crystal  symmetry  case  theory  remark  result
PdB2O4  I-42d, no. 122  -  r²SCAN  signs depend on the cell's orientation  d14 1.1 pC/N; d36 0.9 pC/N
Zn2Ni3O8  P63mc  -  r2SCAN+U  -  mean atomic volume 9.7 A^3/atom
SnTi3O8  C2/m, no. 12  -  B3LYP  -  high-frequency dielectric constant ε_∞ 4.19; min. optical phonon freq. (Γ point) -62 1/cm; maximum phonon frequency ω_max at Γ (with NAC) 836 1/cm
ZnBe2F6  C2/c  -  r2SCAN shifted to the HSE06 gap  -  photon energy at which the direct absorption coefficient reaches 1 μm⁻¹ 9.04 eV; computed onset–gap separation (E_onset − E_gap) 0.51 eV; photon energy at which the direct absorption coefficient reaches 10 μm⁻¹ 9.98 eV; direct-transition absorption coefficient α(589 nm) 0.00 per μm; ideal PCE at 0.5 μm absorber thickness (direct transitions only) 0.0 %
Mo3LiRbO10  Pnma, no. 62  -  r2SCAN shifted to the HSE06 gap  -  photon energy at which the direct absorption coefficient reaches 1 μm⁻¹ 4.42 eV; computed onset–gap separation (E_onset − E_gap) 0.22 eV; photon energy at which the direct absorption coefficient reaches 10 μm⁻¹ 4.63 eV; direct-transition absorption coefficient α(589 nm) 0.00 per μm; ideal PCE at 0.5 μm absorber thickness (direct transitions only) 0.0 %
Cs2TiI6  Fm-3m  -  r2SCAN+rVV10  -  E_hull 0.0 meV atom⁻¹; cohesion energy 3.02 eV atom⁻¹; theoretical density 4.79 g cm⁻³; ΔH_f (incl. SOC) -1.318 eV atom⁻¹
Nb3Se4  P6_3/m, no. 176  Mg as a dilute alloying solute  r²SCAN  it replaces Nb  solution energy E_sol at solute saturation 0.98 eV; ΔV 9.0 Å³ per solute atom
ZnNi6Ta  P-6m2, no. 187  -  r²SCAN  -  EFG V_zz (Ta) -2.60 ×10²¹ V/m²; asymmetry parameter of the electric field gradient at Ta 0.00; magnitude of e²qQ/h at the Ta site 199 MHz; highest pure quadrupole resonance frequency of tantalum 42.6 MHz; EFG V_zz (Zn) -0.17 ×10²¹ V/m²; asymmetry parameter of the electric field gradient at Zn 0.00